Simulation summary

At the Boltzmann equation in PET-MAD, on a structure that the potential relaxed and DFT didn't level, cubic ThPtSn [#216] (temperature: 300) shows an average phonon thermal conductivity at 300 K from Boltzmann transport with an ML potential of 3.34 W/(m K), a largest eigenvalue of the κl tensor at 300 K (MLIP + BTE) of 3.34 W/(m K), a lowest directional lattice thermal conductivity at 300 K from the Boltzmann transport equation with a machine-learning interatomic potential of 3.34 W/(m K), a ratio of largest to smallest principal lattice thermal conductivity at 300 K from the phonon Boltzmann equation with a machine-learnt potential of 1.00, a κL,avg (300 K, isotopically pure, BTE, MLIP) of 3.38 W/(m K) and a phonon ⟨Γ/ω⟩ at 300 K (MLIP, BTE) of 1.30 %.